Simulation summary

Crystal; Functional; Average effective mass of holes [m_e]
scheelite ZrGeO4; r2SCAN, without spin-orbit coupling, averaged at 300 K, over all directions; 3.29